DFT results

Within r²SCAN + SOC, Bi2MgSe4 (R-3m) (remark: The undoped crystal's own electrons and holes change the coefficient by 10 μV/K or more up to 10¹⁸ per cm³ at 600 K and up to 10¹⁹ at 900 K, and the second set's often at heavier doping and lower temperature too. Those values, of which some even have their sign reversed, hang on the gap, and on giving electrons and holes the same relaxation time. r2SCAN usually makes a gap too narrow. HSE06 gives these bands a gap of 0.51 eV) is found to have a undoped conductivity over relaxation time (300 K) of 0.00046 ×10¹⁸ per Ω m s, a undoped conductivity over relaxation time (600 K) of 0.052 ×10¹⁸ per Ω m s and a undoped conductivity over relaxation time (900 K) of 0.32 ×10¹⁸ per Ω m s.
monoclinic Lu3BiO3 (No. 12) was studied in HSE06 + SOC, where its undoped conductivity over relaxation time (third, 300 K) equals 5.2e-05 ×10¹⁸ per Ω m s, its undoped conductivity over relaxation time (third, 600 K) equals 0.012 ×10¹⁸ per Ω m s and its undoped conductivity over relaxation time (third, 900 K) equals 0.076 ×10¹⁸ per Ω m s.
Within HSE06 + SOC, tetragonal Ba2Ca2BiPO (No. 107) is found to have a undoped conductivity over relaxation time (a, 300 K) of 0.0014 ×10¹⁸ per Ω m s, a undoped conductivity over relaxation time (a, 600 K) of 0.14 ×10¹⁸ per Ω m s, a undoped conductivity over relaxation time (a, 900 K) of 0.77 ×10¹⁸ per Ω m s, a undoped conductivity over relaxation time (c, 300 K) of 0.00010 ×10¹⁸ per Ω m s, a undoped conductivity over relaxation time (c, 600 K) of 0.0090 ×10¹⁸ per Ω m s and a undoped conductivity over relaxation time (c, 900 K) of 0.043 ×10¹⁸ per Ω m s.
Within HSE06 + SOC, cubic TiRuRhAl (No. 216) is found to have a undoped conductivity over relaxation time (300 K) of 0.0010 ×10¹⁸ per Ω m s, a undoped conductivity over relaxation time (600 K) of 0.22 ×10¹⁸ per Ω m s and a undoped conductivity over relaxation time (900 K) of 1.7 ×10¹⁸ per Ω m s.
Within r²SCAN + SOC, orthorhombic silver niobium oxide (AgNbO3) (No. 63) (remark: The undoped crystal's own electrons and holes change the coefficient by 10 μV/K or more up to 10¹⁸ per cm³ at 900 K, and the second set's often at heavier doping and lower temperature too. Those values hang on the gap, and on giving electrons and holes the same relaxation time. r2SCAN usually makes a gap too narrow. HSE06 gives these bands a gap of 2.36 eV) is found to have a undoped conductivity over relaxation time (a, 900 K) of 0.0034 ×10¹⁸ per Ω m s, a undoped conductivity over relaxation time (b, 900 K) of 0.0061 ×10¹⁸ per Ω m s and a undoped conductivity over relaxation time (c, 900 K) of 0.0068 ×10¹⁸ per Ω m s.
Within r²SCAN + SOC, CuInTeS (I212121) (remark: The undoped crystal's own electrons and holes change the coefficient by 10 μV/K or more up to 10¹⁸ per cm³ at 300 K, up to 10¹⁹ at 600 K and up to 10²⁰ at 900 K, and the second set's often at heavier doping and lower temperature too. Those values, of which some even have their sign reversed, hang on the gap, and on giving electrons and holes the same relaxation time. r2SCAN usually makes a gap too narrow. HSE06 gives these bands a gap of 0.71 eV) is found to have a undoped conductivity over relaxation time (a, 300 K) of 0.045 ×10¹⁸ per Ω m s, a undoped conductivity over relaxation time (a, 600 K) of 0.50 ×10¹⁸ per Ω m s, a undoped conductivity over relaxation time (a, 900 K) of 1.4 ×10¹⁸ per Ω m s, a undoped conductivity over relaxation time (b, 300 K) of 0.041 ×10¹⁸ per Ω m s, a undoped conductivity over relaxation time (b, 600 K) of 0.49 ×10¹⁸ per Ω m s and a undoped conductivity over relaxation time (b, 900 K) of 1.5 ×10¹⁸ per Ω m s.
Within HSE06 + SOC, orthorhombic CaMgSn (No. 62) is found to have a undoped conductivity over relaxation time (300 K) of 6.5 ×10¹⁸ per Ω m s, a undoped conductivity over relaxation time (600 K) of 9.1 ×10¹⁸ per Ω m s and a undoped conductivity over relaxation time (900 K) of 13 ×10¹⁸ per Ω m s.
CaMg2SbAs (P3m1) was studied in HSE06 + SOC, where its undoped conductivity over relaxation time (a, 900 K) equals 0.0029 ×10¹⁸ per Ω m s and its undoped conductivity over relaxation time (c, 900 K) equals 0.00097 ×10¹⁸ per Ω m s.
Within r²SCAN + SOC, C15 Laves phase BaPd2 (Fd-3m) (remark: The undoped crystal's own electrons and holes change the coefficient by 10 μV/K or more up to 10²⁰ per cm³ at 300 K, up to 10²⁰ at 600 K and up to 10²¹ at 900 K, and the second set's often at heavier doping and lower temperature too. Those values, of which some even have their sign reversed, hang on the overlap, and on giving electrons and holes the same relaxation time. HSE06 gives these bands no gap) is found to have a undoped conductivity over relaxation time (300 K) of 79 ×10¹⁸ per Ω m s, a undoped conductivity over relaxation time (600 K) of 80 ×10¹⁸ per Ω m s and a undoped conductivity over relaxation time (900 K) of 83 ×10¹⁸ per Ω m s.
beta-K2Te2 (P63/mmc) was studied in r²SCAN + SOC (remark: The undoped crystal's own electrons and holes change the coefficient by 10 μV/K or more up to 10¹⁹ per cm³ at 900 K, and the second set's often at heavier doping and lower temperature too. Those values hang on the gap, and on giving electrons and holes the same relaxation time. r2SCAN usually makes a gap too narrow. HSE06 gives these bands a gap of 1.19 eV), where its undoped conductivity over relaxation time (600 K) equals 0.0024 ×10¹⁸ per Ω m s and its undoped conductivity over relaxation time (900 K) equals 0.045 ×10¹⁸ per Ω m s.
rhombohedral CdAlSbTe (No. 160) was studied in HSE06 + SOC, where its undoped conductivity over relaxation time (a, 900 K) equals 0.00030 ×10¹⁸ per Ω m s and its undoped conductivity over relaxation time (c, 900 K) equals 0.00018 ×10¹⁸ per Ω m s.
MgIn2Te4 (I-4) was studied in HSE06 + SOC, where its undoped conductivity over relaxation time (900 K) equals 8.7e-05 ×10¹⁸ per Ω m s.
Within HSE06 + SOC, hexagonal tungsten sulfoselenide (WSeS) (No. 187) is found to have a undoped conductivity over relaxation time (600 K) of 0.00059 ×10¹⁸ per Ω m s and a undoped conductivity over relaxation time (900 K) of 0.022 ×10¹⁸ per Ω m s.
Within r²SCAN + SOC, TaRhGe (Pnma) (remark: The undoped crystal's own electrons and holes change the coefficient by 10 μV/K or more up to 10²¹ per cm³ at 300 K, up to 10²¹ at 600 K and up to 10²¹ at 900 K, and the second set's often at heavier doping and lower temperature too. Those values hang on the overlap, and on giving electrons and holes the same relaxation time. HSE06 gives these bands no gap) is found to have a undoped conductivity over relaxation time (300 K) of 39 ×10¹⁸ per Ω m s, a undoped conductivity over relaxation time (600 K) of 43 ×10¹⁸ per Ω m s and a undoped conductivity over relaxation time (900 K) of 48 ×10¹⁸ per Ω m s.
Within r²SCAN + SOC, cubic antiperovskite Sr3SnO (remark: The undoped crystal's own electrons and holes change the coefficient by 10 μV/K or more up to 10¹⁹ per cm³ at 300 K, up to 10¹⁹ at 600 K and up to 10²⁰ at 900 K, and the second set's often at heavier doping and lower temperature too. Those values hang on the gap, and on giving electrons and holes the same relaxation time. r2SCAN usually makes a gap too narrow. HSE06 gives these bands no gap) is found to have a undoped conductivity over relaxation time (300 K) of 0.99 ×10¹⁸ per Ω m s, a undoped conductivity over relaxation time (600 K) of 2.7 ×10¹⁸ per Ω m s and a undoped conductivity over relaxation time (900 K) of 5.0 ×10¹⁸ per Ω m s.
orthorhombic YPdAs (No. 62) was studied in HSE06 + SOC, where its undoped conductivity over relaxation time (a, 300 K) equals 0.71 ×10¹⁸ per Ω m s, its undoped conductivity over relaxation time (a, 600 K) equals 2.0 ×10¹⁸ per Ω m s, its undoped conductivity over relaxation time (a, 900 K) equals 3.6 ×10¹⁸ per Ω m s, its undoped conductivity over relaxation time (b, 300 K) equals 5.0 ×10¹⁸ per Ω m s, its undoped conductivity over relaxation time (b, 600 K) equals 13 ×10¹⁸ per Ω m s and its undoped conductivity over relaxation time (b, 900 K) equals 21 ×10¹⁸ per Ω m s.